Calculated properties

tetragonal AgZn2GaSe4 [I-42m, no. 121], ε_[110] = -2.4%, uniaxial
functional: r2SCAN meta-GGA
lowest zone-center optical phonon frequency (negative if imaginary): 45.30 cm^-1